DFT results

Nb3C2S2 in R-3m, No. 166 by r2SCAN -> net magnetic moment μ 0.00 μB per atom
lithium calcium borate (LiCaBO3) in P63/m, No. 176 by r2SCAN -> net magnetic moment μ 0.00 μB per atom
Y3SnN in Pm-3m, No. 221 by r2SCAN -> net magnetic moment μ 0.00 μB per atom
HfSe2Cl2 in C2/m, No. 12 by r2SCAN+rVV10 -> net magnetic moment μ 0.00 μB per atom
LiBiCl4 in I41/a by r2SCAN+rVV10 -> net magnetic moment μ 0.00 μB per atom
Cs2TaTlPo4 in I-42m, No. 121 by r2SCAN+rVV10 -> net magnetic moment μ 0.00 μB per atom
W2MoS in P4/nmm, No. 129 by r2SCAN+rVV10 -> net magnetic moment μ 0.00 μB per atom
UMnPN in P4/nmm, No. 129 by r2SCAN+rVV10 -> net magnetic moment μ 0.00 μB per atom
TiP2Se3S3 in R3, No. 146 by r2SCAN -> net magnetic moment μ 0.00 μB per atom
cubic perovskite BaMoO3 in Pm-3m by r2SCAN -> net magnetic moment μ 0.00 μB per atom
Li3Ni2RuO6 in C2/m, No. 12 by r2SCAN+U -> net magnetic moment μ 0.00 μB per atom
trigonal rubidium hexafluorogermanate by HSE06 -> net magnetic moment μ 0.00 μB per atom
Si2B15O13S9 in P-1 by r2SCAN+rVV10 -> net magnetic moment μ 0.00 μB per atom
Pt6Pb4P in P-6m2, No. 187 by r2SCAN -> net magnetic moment μ 0.00 μB per atom
Fe6SiP2 in P-6, No. 174 by PBE -> net magnetic moment μ 1.14 μB per atom
K4Ti3S14 in C2/c, No. 15 by r2SCANh -> net magnetic moment μ 0.00 μB per atom
β-antimony(III,V) oxide by r2SCAN+D3 -> net magnetic moment μ 0.00 μB per atom
CsLiPt in P4/nmm, No. 129 by PBE -> net magnetic moment μ 0.00 μB per atom
Cs2NiGaO4 in I-4 by r2SCAN+U -> net magnetic moment μ 0.00 μB per atom
Pb3Ta4O13 in R3m, No. 160 by r2SCAN -> net magnetic moment μ 0.00 μB per atom
Ca2TiO4 in Fddd, No. 70 by r2SCAN -> net magnetic moment μ 0.00 μB per atom
Ni2CoO4 in Cmmm, No. 65 by r2SCAN -> net magnetic moment μ 0.05 μB per atom
ordered Sc0.75Ga0.25N in Pm-3m, No. 221 by r2SCAN+rVV10 -> net magnetic moment μ 0.00 μB per atom
(SCl3)(BCl4) in R3m, No. 160 by r2SCAN+rVV10 -> net magnetic moment μ 0.00 μB per atom
Hg3O2 in P21/c by r2SCAN+rVV10 -> net magnetic moment μ 0.00 μB per atom
SbIF8 in P-1, No. 2 by r2SCAN+rVV10 -> net magnetic moment μ 0.00 μB per atom
CsKPt3Se4 in Cmme by r2SCAN+rVV10 -> net magnetic moment μ 0.00 μB per atom
BaPdAs2 in Cmcm, No. 63 by r2SCAN+rVV10 -> net magnetic moment μ 0.00 μB per atom
zinc aluminum selenide (ZnAl2Se4) in Pm, No. 6 by HSEsol -> net magnetic moment μ 0.00 μB per atom
Ti4Mo2ZnGe in R3m, No. 160 by r2SCAN -> net magnetic moment μ 0.14 μB per atom
Cs2NaLaBr6 in I4/m by r2SCAN+rVV10 -> net magnetic moment μ 0.00 μB per atom
K3LiCr2O8 in P-3m1, No. 164 by r2SCAN -> net magnetic moment μ 0.00 μB per atom